Calculated properties

At the HSE06 + spin-orbit coupling level, Cd5ZnO6 (C2/m) shows a Seebeck coefficient α (undoped, direction of maximum σ, T = 600 K) of -506 μV/K, a Seebeck coefficient α (undoped, direction of maximum σ, T = 900 K) of -317 μV/K, a Seebeck coeff. (intrinsic, 2nd most conductive direction, 600 K) of -561 μV/K, a Seebeck coeff. (intrinsic, 2nd most conductive direction, 900 K) of -358 μV/K, an intrinsic thermopower along the third most conductive direction at 600 K of -661 μV/K and an intrinsic thermopower along the third most conductive direction at 900 K of -430 μV/K.
According to HSE06 + spin-orbit coupling, Cu3NbTe3S (R3m) has a thermopower S (undoped, a direction, 900 K) of 408 μV/K and an intrinsic c-axis thermopower at 900 K of 306 μV/K.